According to r2SCAN+rVV10, the cadmium antimonide Cd13Sb10 in No. 2 has a ρ of 6.91 g cm⁻³, an energy relative to competing phases of 10 meV/atom and an E_coh per atom of 2.03 eV/atom.
At the r2SCAN+rVV10 level, the lithium antimonide Li2Sb in No. 63 shows a ρ of 3.69 g cm⁻³, an E_coh per atom of 2.58 eV/atom and a density of states at the Fermi level of 0.104 per eV per atom. In the lab, Li2Sb (Mg2Ga type, P-62c) shows a density of 3.79 g/cm³ (directly measured density).
At the r2SCAN+rVV10 level, Li2SeCl6 in No. 149 shows a ρ of 2.67 g cm⁻³, an energy relative to competing phases of 53 meV/atom and an E_coh per atom of 2.72 eV/atom.
At the r2SCAN+U level, the potassium nickel fluoride K2NiF4 in No. 139 shows a ρ of 3.37 g cm⁻³ and an energy relative to competing phases of -7 meV/atom.
According to r2SCAN meta-GGA, the iron cobalt phosphide FeCoP in No. 216 has a ρ of 6.96 g cm⁻³, an energy relative to competing phases of 169 meV/atom, an E_coh per atom of 4.52 eV/atom and a density of states at the Fermi level of 0.74 per eV per atom.
According to r2SCAN meta-GGA, YbPaOs2 intermetallic in No. 225 has a ρ of 16.70 g cm⁻³, an E_coh per atom of 6.35 eV/atom and a density of states at the Fermi level of 0.79 per eV per atom.
According to r2SCAN meta-GGA, the thallium iron selenide TlFe2Se2 in No. 63 has a ρ of 7.22 g cm⁻³, an energy relative to competing phases of 25 meV/atom and an E_coh per atom of 3.66 eV/atom.
According to DFT (PBEsol), the lithium bismuth telluride LiBi6Te2 in No. 164 has a ρ of 9.10 g cm⁻³ and a density of states at the Fermi level of 0.70 per eV per atom.
According to r2SCAN meta-GGA, Pb2MgWO6 in C2 has a ρ of 9.36 g cm⁻³ and an E_coh per atom of 5.33 eV/atom. In the lab, Pb2MgWO6 (C2221) shows a density of 9190 kg/m³.
According to r2SCAN meta-GGA, VNiGa intermetallic in No. 216 has a ρ of 7.10 g cm⁻³, an energy relative to competing phases of 90 meV/atom and an E_coh per atom of 4.31 eV/atom.
At the r2SCAN meta-GGA level, ScPtCu in P4/nmm shows a ρ of 10.14 g cm⁻³, an E_coh per atom of 5.38 eV/atom and a density of states at the Fermi level of 0.407 per eV per atom.
According to r2SCAN+rVV10, Zr2IBr3 in No. 6 has a ρ of 5.57 g cm⁻³, an energy relative to competing phases of 25 meV/atom and an E_coh per atom of 4.35 eV/atom.
At the r2SCAN+rVV10 level, Rb2K2I in P4/mmm shows a ρ of 1.84 g cm⁻³, an energy relative to competing phases of 18 meV/atom, an E_coh per atom of 1.66 eV/atom and a density of states at the Fermi level of 0.48 per eV per atom.
At the r2SCAN+rVV10 level, the mercury tin chloride Hg2SnCl4 in No. 87 shows a ρ of 5.52 g cm⁻³ and an E_coh per atom of 2.21 eV/atom.
At the r2SCAN+U level, FeBa2IF6 in No. 123 shows a ρ of 3.34 g cm⁻³ and an energy relative to competing phases of 264 meV/atom.
At the r2SCAN meta-GGA level, HgMoO4 in C2/c shows a ρ of 7.24 g cm⁻³, an energy relative to competing phases of -63 meV/atom and an E_coh per atom of 4.49 eV/atom.
At the r2SCAN+rVV10 level, CuP4S3I in No. 2 shows a ρ of 3.04 g cm⁻³, an energy relative to competing phases of 14 meV/atom and an E_coh per atom of 3.43 eV/atom.
According to r2SCAN+rVV10, In2CsAsS2 in No. 115 has a ρ of 4.78 g cm⁻³, an energy relative to competing phases of 56 meV/atom and an E_coh per atom of 3.42 eV/atom.
According to r2SCAN+rVV10, CsAgTe in Cmce has a ρ of 5.29 g cm⁻³ and an E_coh per atom of 2.88 eV/atom.
At the r2SCAN meta-GGA level, the calcium cadmium germanide CaCdGe in No. 189 shows a ρ of 5.43 g cm⁻³, an energy relative to competing phases of -68 meV/atom, an E_coh per atom of 2.92 eV/atom and a density of states at the Fermi level of 0.04 per eV per atom.
At the r2SCAN meta-GGA level, LaCoNiAl5 intermetallic in No. 44 shows a ρ of 4.79 g cm⁻³, an energy relative to competing phases of 16 meV/atom, an E_coh per atom of 4.47 eV/atom and a density of states at the Fermi level of 0.38 per eV per atom.
At the r2SCAN meta-GGA level, NiAs-type FeN shows a ρ of 6.69 g cm⁻³, an energy relative to competing phases of 172 meV/atom, an E_coh per atom of 4.70 eV/atom and a density of states at the Fermi level of 0.26 per eV per atom.
At the DFT (PBEsol) level, NdAuPb in P63mc shows a ρ of 11.96 g cm⁻³, an average distance from each atom to its closest neighbor of 2.942 Å, an a-axis lattice constant of 4.791 Å, a c-axis length of 7.661 Å and a mean distance between the lead site and the 3 closest atoms of 2.857 Å.
At the r2SCAN+rVV10 level, V9O8Cl2 in R-3m shows a ρ of 5.16 g cm⁻³ and an E_coh per atom of 5.82 eV/atom.
At the DFT (PBE) level, skutterudite NiP3 shows a ρ of 4.19 g cm⁻³, an energy relative to competing phases of -28 meV/atom, an E_coh per atom of 4.13 eV/atom and a density of states at the Fermi level of 0.50 per eV per atom. When it is measured, the density is 4.19 g/cm³ (CoAs3 type, 291 K).
At the r2SCAN+U level, RbNiO2 in Pna21 shows a ρ of 4.51 g cm⁻³ and an energy relative to competing phases of 64 meV/atom.
According to DFT (PBEsol), wurtzite MgS in No. 186 has a ρ of 2.077 g cm⁻³, an average distance from each atom to its closest neighbor of 2.445 Å, an a-axis lattice constant of 4.027 Å, a c-axis length of 6.417 Å and a mean distance between the magnesium site and the 4 closest atoms of 2.447 Å. As measured, MgS (cubic, Fm-3m) has a density of 2.68 g/cm³ (298 K).
According to r2SCAN meta-GGA, the potassium lithium beryllium fluoride KLiBe2F6 in No. 15 has a ρ of 2.67 g cm⁻³, an energy relative to competing phases of 10 meV/atom and an E_coh per atom of 4.90 eV/atom.
At the r2SCAN meta-GGA level, Tb2AsO8P in No. 7 shows a ρ of 6.41 g cm⁻³ and an energy relative to competing phases of 46 meV/atom.
According to DFT (PBE), Zr2Nb3 intermetallic in No. 139 has a ρ of 7.67 g cm⁻³, an energy relative to competing phases of 87 meV/atom, an E_coh per atom of 6.58 eV/atom and a density of states at the Fermi level of 1.74 per eV per atom.
According to r2SCAN meta-GGA, tetragonal Fe2As in P4/nmm has a ρ of 7.93 g cm⁻³ and an E_coh per atom of 3.99 eV/atom.
According to r2SCAN meta-GGA, the scandium tungsten germanide Sc6WGe in No. 38 has a ρ of 4.94 g cm⁻³, an energy relative to competing phases of 141 meV/atom, an E_coh per atom of 4.67 eV/atom and a density of states at the Fermi level of 0.81 per eV per atom.